When IrMnKAs$_2$ in No. 119 is calculated with DFT-r2SCAN, the total magnetic moment per atom is 0.00 μB per atom.

We ran DFT-r2SCAN on a (010) slab of RuN$_2$ (ruthenium dinitride) in No. 58 (N-terminated, with Ru beneath) and found that its directionally averaged tensile surface stress is -4.1 N/m.

We ran DFT-r2SCAN on RhScCa$_3$O$_6$ in No. 167 and found that its Sc quadrupolar coupling constant C$_Q$ (absolute value) is 28.1 MHz, its maximum scandium nuclear quadrupole resonance (NQR) frequency is 6.02 MHz, its V$_{zz}$(Rh) is 3.28 ×10²¹ V/m², its Rh quadrupolar asymmetry parameter η$_Q$ is 0.00, its V$_{zz}$(O) is 7.08 ×10²¹ V/m² and its O quadrupolar asymmetry parameter η$_Q$ is 0.18.

We ran r2SCAN+rVV10 with HSE06 band edges on calcium fluoride (111) on rhombohedral molybdenum disulfide (0001) and found that its E$_v$(film) - E$_v$(substrate) is -4.16 eV and its E$_c$(film) - E$_c$(substrate) is 3.92 eV.

When RbSbF$_6$ (rubidium hexafluoroantimonate) in No. 225 is calculated with HSE06+BSE, the binding energy E$_b$ of the lowest-energy direct exciton is 4.586 eV, the lowest bright exciton energy is 4.403 eV and the index of refraction at 589 nm (excitons included) is 1.350.

When ZnMn3O6 in P21/c is calculated with r2SCAN+U, the m*$_{DOS}$ (electrons) is 5.5 mₑ, the conduction-band effective DOS at 300 K is 3.2e+20 cm⁻³, the gap to the next-higher conduction band in the same spin channel is 0.11 eV, the effective mass of holes is 5.4 mₑ, the hole DOS mass m$_{dh}$ is 12 mₑ and the VB effective density of states at 300 K is 1e+21 cm⁻³.

We ran AMSET without the carriers' screening of phonons (r2SCAN's bands fitted to HSE06's, with spin-orbit coupling) on Ir$_7$SnCuBi$_4$Se$_{11}$ in No. 146 (temperature: 600, bands: hse06, carriers: electrons, doping: 19) and found that its n-type carrier mobility at 600 K computed with AMSET is 27 cm²/(V s), its AMSET electron mobility along the second-best axis at 600 K is 24 cm²/(V s), its relative contribution of polar optical phonons to electron scattering in the pure crystal at 600 K is 97 %, its polar optical phonon scattering rate of electrons in the pure crystal at 600 K is 67.8 per ps, its electron drift mobility μ computed using AMSET at a carrier density of 10¹⁹ cm⁻³ and 600 K is 24 cm²/(V s) and its electrical conductivity σ calculated with AMSET for 10¹⁹ cm⁻³ electron doping at 600 K is 39 S/cm.

When α-PbO2-type germanium dioxide in No. 60 is calculated with DFT-r2SCAN, the Fröhlich α (electrons) is 1.04, the E$_b$ (electron polaron) is 93 meV, the m*$_{pol}$ (electron) is 0.30 mₑ, the hole Fröhlich coupling constant is 3.64, the binding energy E$_{pol}$ of a hole polaron is 341 meV and the average energy of the polar longitudinal-optic modes is 88 meV.

When SnBeCu$_2$Te$_4$ in No. 82 is calculated with r2SCAN+rVV10, the theoretical density is 5.96 g/cc, the ΔE vs. competing phases is 15 meV/atom and the cohesive energy is 3.43 eV atom⁻¹.

We ran r2SCAN+rVV10 on C14H18Br2N2 in P1 and found that its m*$_{DOS}$ (electrons) is 4.2 mₑ, its conduction-band effective DOS at 300 K is 2.2e+20 cm⁻³, its energy separation to the next conduction band is 0.89 eV, its effective mass of holes is 18 mₑ, its hole DOS mass m$_{dh}$ is 15 mₑ and its VB effective density of states at 300 K is 1.4e+21 cm⁻³.

When InZnCa$_3$ in No. 63 is calculated with DFT-r2SCAN, the real part of the dielectric function at 633 nm is -9.0 and the ε″(633 nm) is 6.8.

We ran DFT-r2SCAN on LaAuAl in Pnma and found that its D(E$_F$) with spin-orbit interaction is 0.79 per eV per atom.